Q: What does r2SCAN+rVV10 give for IrIn15Sb16 (I-4m2, no. 119)?
A: The net magnetic moment is 0.00 μB per formula unit.

Q: What does DFT (r2SCAN) give for Ba7Ir6O19 (C2/m, no. 12)?
A: The net magnetic moment is 0.00 μB per formula unit.

Q: What does DFT (r2SCAN) give for La2Ni17 (R-3m, no. 166)?
A: The net magnetic moment is 8.82 μB per formula unit.

Q: What does DFT (r2SCAN) give for RuCoCu2 (P3m1, no. 156) (remark: another spin order may be lower)?
A: The net magnetic moment is 2.21 μB per formula unit.

Q: What does r2SCAN+rVV10 give for IrCo2Ni (R-3m, no. 166) (remark: not the ground state)?
A: The net magnetic moment is 5.25 μB per formula unit.

Task: estimate the r2SCAN+rVV10 result for Sr8ON4 (F-43m, no. 216).
Answer: net magnetic moment 0.00 μB per formula unit

Q: What does DFT (r2SCAN) give for ScHf3Zr2 (P-62m, no. 189)?
A: The net magnetic moment is 0.00 μB per formula unit.

Q: What does SCAN+rVV10 give for SrMnTeO6 (P312, no. 149) (remark: other calculations of this phase find no net moment)?
A: The net magnetic moment is 3.00 μB per formula unit.